crystal  space group  system  functional  remark  result
Ba3Sb2S7  C2/c  N on S's site, site 8f at 0.05 0.25 0.18  r²SCAN+rVV10 with HSE06 band edges  -  (+1/0) defect level above the top of the valence band 0.87 eV; (+1/0) defect level below the bottom of the conduction band 1.91 eV; (0/-1) defect level above the top of the valence band 1.86 eV; (0/-1) defect level below the bottom of the conduction band 0.92 eV
LaYNpO6  P-31c  -  DFT (r2SCAN)  -  electron effective mass in the ab plane 27 mₑ
IrAsTe  P21/c  (010) surface, 12.3 Å film  DFT (r2SCAN)  -  mean nearest-neighbour (NN) spacing 2.491 Å; slab thickness between the outermost nuclei 11.07 Å; minimum nearest-neighbour distance 2.357 Å
GaAsSb (Sb fraction 0.5)/CdSSe (Se fraction 0.125) heterojunction, coherently strained to (110)-oriented InP  -  -  HSE06+SOC  this method failed a lab check: barrier for electrons  conduction band offset Ec(CdS0.875Se0.125) − Ec(GaAs0.5Sb0.5) -0.450 eV